DFT results

Ga2 Mg1 Y3 (#123) was studied in vdW-DF-cx, where its volume of the unit cell (6 atoms) equals 140.6 Å³ and its volume per atom equals 23.43 Å³.